Compound	Space group	Method	Result
CaHN	Pnma	DFT-r2SCAN	volume of the unit cell (Z = 4) 135.6 Å³
CuNiF₆	P1̄	DFT-HSE06	unit cell volume 89.28 Å³; number of atoms in the cell 8
MgCd₂SSe₂	P3m1	DFT-PBEsol	cell volume V (6 atoms) 124.7 Å³
Ca₈SnO₆	Cmmm	DFT-r2SCAN	unit cell volume 533.1 Å³; number of atoms in the cell 30